First-principles data

Formula	Symmetry	Method	Total spin moment [μB per formula unit]
As4Sc3Zr	P4/mmm	DFT (r2SCAN)	0.00
reppiaite (H4Mn5O12V2)	-	r²SCAN+U	0.00